Ca3Ta2O8 [I41/a] | HSE06 hybrid DFT | unit-cell volume (Z = 8): 1371 Å³